DFT results

Task: estimate the HSE06 result for LaSn2TaO6 (Fm-3m, no. 225) (remark: doubtful).
Answer: extinction coefficient at 589 nm 0.002

Task: estimate the r2SCAN+rVV10 result for PbS (Cmcm, no. 63) (pressure: 2 GPa) (remark: doubtful).
Answer: extinction coefficient at 589 nm 0.719